First-principles data

monoclinic AgZnPd$_4$Ca$_4$ (C2/m)
functional: optPBE-vdW
cell volume: 441.8 Å³
number of atoms in the cell: 20
volume per atom: 22.09 Å³

monoclinic Ir$_3$NiO$_6$ (P2/m)
functional: r²SCAN+U
volume of the conventional unit cell: 110.2 Å³
number of atoms in the cell: 10

monoclinic Hg$_3$Cs$_2$Te$_2$O$_{10}$ (C2/m)
functional: r²SCAN
cell volume: 670.1 Å³
number of atoms in the cell: 34

rhombohedral Al$_9$Ca$_5$ (R-3m)
functional: r²SCAN
cell volume (hexagonal axes): 945.4 Å³
number of formula units Z: 3

monoclinic MoSnSe$_4$ (Cm)
functional: rVV10
volume of the conventional unit cell (12 atoms): 294.4 Å³

trigonal BeCdSeTe (P3m1)
functional: PBE
unit-cell volume (8 atoms): 208.6 Å³

hexagonal InS (P6$_3$mc)
functional: r²SCAN
unit cell volume: 110.6 Å³
number of formula units Z: 2

tetragonal GaMoAs (P4/nmm)
functional: r²SCAN
cell volume (6 atoms): 94.44 Å³
volume per atom: 15.74 Å³

ScOCl (C2/m)
functional: LDA
volume of the conventional unit cell (24 atoms): 404.7 Å³
volume per atom: 16.86 Å³

Ti2Ni9Sn (P4/mmm)
functional: r²SCAN
volume of the conventional unit cell (12 atoms): 141.2 Å³

Sr2B2O5 (P-1)
functional: r²SCAN
unit cell volume: 252.4 Å³
number of atoms in the cell: 18

tetragonal AlAgMg$_2$Te$_4$ (I-42m)
functional: r²SCAN+rVV10
volume of the conventional unit cell: 509.1 Å³
number of atoms in the cell: 16

tetragonal Bi$_2$TmO$_4$I (P4/mmm)
functional: HSEsol
conventional cell volume (Z = 1): 140.7 Å³

LiIn2BiI6 (R3)
functional: PET-MAD-S 1.6 (machine-learned potential)
unit cell volume (hexagonal axes, Z = 3): 1354 Å³
volume per atom: 45.13 Å³

pyrite-type SiO$_2$
functional: rVV10
unit cell volume: 91.70 Å³
number of formula units Z: 4

monoclinic Sn$_3$Sr$_2$O$_8$ (C2/m)
functional: HSE06
volume of the unit cell: 388.7 Å³
number of atoms in the cell: 26

trigonal Ga$_2$Pt$_2$LaCa (P-3m1)
functional: r²SCAN
volume of the unit cell: 130.5 Å³
number of formula units Z: 1

epsilon-TiH$_2$
functional: r²SCAN
unit cell volume (Z = 2): 42.74 Å³

monoclinic PbK$_2$SeTe (P2$_1$/m)
functional: TM
volume of the conventional unit cell: 398.4 Å³
number of formula units Z: 2

cubic Ga$_3$ScN$_4$ (P-43m)
functional: HSE06
unit cell volume: 97.03 Å³
number of formula units Z: 1

Ir3Ga4Al (P-4n2)
functional: r²SCAN
unit cell volume (32 atoms): 480.0 Å³

Ta3W13 (Amm2)
functional: r²SCAN
conventional cell volume (Z = 2): 518.7 Å³

orthorhombic Al$_2$Cs$_2$As$_2$O$_7$ (Imm2)
functional: r²SCAN
volume of the unit cell (Z = 2): 490.6 Å³
volume per atom: 18.87 Å³

hexagonal MoTiGe (P-62m)
functional: PBEsol
conventional cell volume (Z = 3): 138.5 Å³

orthorhombic NiCu$_2$W (Pmmm)
functional: HSEsol+SOC
unit cell volume (Z = 1): 48.60 Å³

CuGa2AsS2 (I-4m2)
functional: LDA+U
volume of the unit cell (12 atoms): 230.3 Å³
volume per atom: 19.19 Å³

rhombohedral SnZnO$_3$ (R3c)
functional: PBE
unit-cell volume (hexagonal axes): 352.6 Å³
number of atoms in the cell: 30

rhombohedral Al$_3$GaP$_2$As$_2$ (R3m)
functional: LDA
unit cell volume (hexagonal axes, 24 atoms): 508.3 Å³

tetragonal AgNaPo (P4/nmm)
functional: PBEsol+D3(BJ)-ATM+SOC
conventional cell volume (6 atoms): 148.9 Å³

rhombohedral Al$_2$Ga$_2$PdGe (R3m)
functional: PBEsol
unit-cell volume (hexagonal axes, 18 atoms): 328.0 Å³
volume per atom: 18.22 Å³

orthorhombic Mo$_3$WSe$_8$ (Pmm2)
functional: rev-vdW-DF2
unit-cell volume: 246.4 Å³
number of formula units Z: 1

orthorhombic CrPdO$_4$ (Cmmm)
functional: r²SCAN
unit cell volume (Z = 2): 120.7 Å³